Computed values

At the r²SCAN level, ScRhIrSn (I-4m2) shows a R at λ = 450 nm of 44 %, a R at λ = 550 nm of 46 %, a R at λ = 633 nm of 53 % and a R at λ = 650 nm of 55 %. According to r²SCAN, Zr3GeP (Cmcm) has a R at λ = 450 nm of 45 %, a R at λ = 550 nm of 46 %, a R at λ = 633 nm of 52 % and a R at λ = 650 nm of 52 %. At the r²SCAN level, ZrMoC2 (R-3m) shows a R at λ = 450 nm of 44 %, a R at λ = 550 nm of 52 %, a R at λ = 633 nm of 49 % and a R at λ = 650 nm of 51 %. According to r²SCAN, CrMnFe (P3m1) has a R at λ = 450 nm of 56 %, a R at λ = 550 nm of 56 %, a R at λ = 633 nm of 57 % and a R at λ = 650 nm of 56 %. According to r²SCAN, Zr2Ni9Ga (P4/mmm) has a R at λ = 450 nm of 59 %, a R at λ = 550 nm of 60 %, a R at λ = 633 nm of 66 % and a R at λ = 650 nm of 66 %. At the r²SCAN level, Ag2ZnSn (P4/mmm) shows a R at λ = 450 nm of 72 %, a R at λ = 550 nm of 67 %, a R at λ = 633 nm of 70 % and a R at λ = 650 nm of 72 %. According to r²SCAN, BaSn (I4_1/amd) has a R at λ = 450 nm of 49 %, a R at λ = 550 nm of 40 %, a R at λ = 633 nm of 44 % and a R at λ = 650 nm of 44 %. According to r²SCAN, CaGaSn2 (P4/mmm) has a R at λ = 450 nm of 80 %, a R at λ = 550 nm of 80 %, a R at λ = 633 nm of 79 % and a R at λ = 650 nm of 78 %. According to r²SCAN, CaMg6Zr (P-6m2) has a R at λ = 450 nm of 65 %, a R at λ = 550 nm of 56 %, a R at λ = 633 nm of 53 % and a R at λ = 650 nm of 54 %. According to r²SCAN, Mg3Zn2Ga9 (Immm) has a R at λ = 450 nm of 78 %, a R at λ = 550 nm of 78 %, a R at λ = 633 nm of 75 % and a R at λ = 650 nm of 75 %. According to r²SCAN, BaIn6Ga2 (P4/mmm) has a R at λ = 450 nm of 73 %, a R at λ = 550 nm of 78 %, a R at λ = 633 nm of 76 % and a R at λ = 650 nm of 76 %. At the r²SCAN level, W4Fe3 (P6/mmm) shows a R at λ = 450 nm of 59 %, a R at λ = 550 nm of 59 %, a R at λ = 633 nm of 64 % and a R at λ = 650 nm of 65 %. According to r²SCAN, Cu2Ag2AuZn2 (C2/m) has a R at λ = 450 nm of 49 %, a R at λ = 550 nm of 83 %, a R at λ = 633 nm of 92 % and a R at λ = 650 nm of 92 %. According to r²SCAN, Zr2AgIn2 (C2/m) has a R at λ = 450 nm of 51 %, a R at λ = 550 nm of 51 %, a R at λ = 633 nm of 52 % and a R at λ = 650 nm of 52 %. At the r²SCAN level, Sr2MgCu3Ga4 (P-4m2) shows a R at λ = 450 nm of 45 %, a R at λ = 550 nm of 74 %, a R at λ = 633 nm of 75 % and a R at λ = 650 nm of 75 %. According to r²SCAN+rVV10, Sr3Au2Bi2 (C2/m) has a R at λ = 450 nm of 50 %, a R at λ = 550 nm of 37 %, a R at λ = 633 nm of 34 % and a R at λ = 650 nm of 34 %. At the r²SCAN level, Y6C2NTe3 (C2/m) shows a R at λ = 450 nm of 26 %, a R at λ = 550 nm of 35 %, a R at λ = 633 nm of 35 % and a R at λ = 650 nm of 35 %. According to r²SCAN, Sc4BiPSe2 (P2/m) has a R at λ = 450 nm of 34 %, a R at λ = 550 nm of 34 %, a R at λ = 633 nm of 35 % and a R at λ = 650 nm of 35 %. At the r²SCAN level, Rh4Pd (Immm) shows a R at λ = 450 nm of 77 %, a R at λ = 550 nm of 81 %, a R at λ = 633 nm of 83 % and a R at λ = 650 nm of 83 %. According to r²SCAN+rVV10, Sr2PdBi3 (Pmm2) has a R at λ = 450 nm of 47 %, a R at λ = 550 nm of 47 %, a R at λ = 633 nm of 46 % and a R at λ = 650 nm of 46 %. At the r²SCAN level, BaAu2GaGe (I-4m2) shows a R at λ = 450 nm of 66 %, a R at λ = 550 nm of 56 %, a R at λ = 633 nm of 62 % and a R at λ = 650 nm of 63 %. At the r²SCAN level, Sr2Ir3AuSb4 (P-4m2) shows a R at λ = 450 nm of 39 %, a R at λ = 550 nm of 42 %, a R at λ = 633 nm of 52 % and a R at λ = 650 nm of 54 %. At the r²SCAN level, YPt4Zn (F-43m) shows a R at λ = 450 nm of 59 %, a R at λ = 550 nm of 56 %, a R at λ = 633 nm of 55 % and a R at λ = 650 nm of 55 %. At the r²SCAN level, SrZnIn6 (P4/mmm) shows a R at λ = 450 nm of 70 %, a R at λ = 550 nm of 66 %, a R at λ = 633 nm of 68 % and a R at λ = 650 nm of 68 %. According to r²SCAN, CrCo2Zn (P4/mmm) has a R at λ = 450 nm of 60 %, a R at λ = 550 nm of 60 %, a R at λ = 633 nm of 60 % and a R at λ = 650 nm of 59 %. According to r²SCAN, Ca2Ag3InAl4 (P-4m2) has a R at λ = 450 nm of 48 %, a R at λ = 550 nm of 57 %, a R at λ = 633 nm of 57 % and a R at λ = 650 nm of 57 %. At the r²SCAN level, FeAuAl2 (P4/mmm) shows a R at λ = 450 nm of 49 %, a R at λ = 550 nm of 48 %, a R at λ = 633 nm of 56 % and a R at λ = 650 nm of 55 %. At the r²SCAN level, Sc5Rh2Al4 (Pbam) shows a R at λ = 450 nm of 51 %, a R at λ = 550 nm of 53 %, a R at λ = 633 nm of 54 % and a R at λ = 650 nm of 54 %. At the r²SCAN level, La4Ag3Ga2 (P-3m1) shows a R at λ = 450 nm of 53 %, a R at λ = 550 nm of 62 %, a R at λ = 633 nm of 64 % and a R at λ = 650 nm of 64 %. At the r²SCAN level, Sr2Rh5B2 (R-3m) shows a R at λ = 450 nm of 41 %, a R at λ = 550 nm of 50 %, a R at λ = 633 nm of 54 % and a R at λ = 650 nm of 55 %. At the r²SCAN level, Y2Au6Ga (P-3m1) shows a R at λ = 450 nm of 60 %, a R at λ = 550 nm of 73 %, a R at λ = 633 nm of 72 % and a R at λ = 650 nm of 71 %. According to r²SCAN, ScHfIrPt (F-43m) has a R at λ = 450 nm of 24 %, a R at λ = 550 nm of 38 %, a R at λ = 633 nm of 69 % and a R at λ = 650 nm of 70 %.